Simulation summary

Crystal  Symmetry  Method  Remark  vt (polycrystal) [km/s]  θD from elastic constants [K]  lab value
C2 K1 S2  I4/mmm  optB88-vdW  -  2.033  235.1  -
Hf1 Ni1 Si4  R-3m  DFT (PBEsol)  -  3.374  451.8  -
As1 Ga6 N1 P4  R3  DFT (PBEsol)  -  3.407  424.4  -
Ca1 Mn1 O1 S1  Cmc2_1  DFT (PBEsol)  not the ground state  3.025  386.4  -
Co1 Ge1 V1  P-43m  PET-OMat-S (machine-learned potential)  -  3.139  427.4  -
Rh3 Ru1  Cmmm  hybrid DFT (HSE06)  -  3.950  548.8  Rh0.75Ru0.25 (alloy, Fm-3m): Debye temperature = 396.9 K (calorimetric, from 1.4 to 4.2 K data, low-temperature specific heat)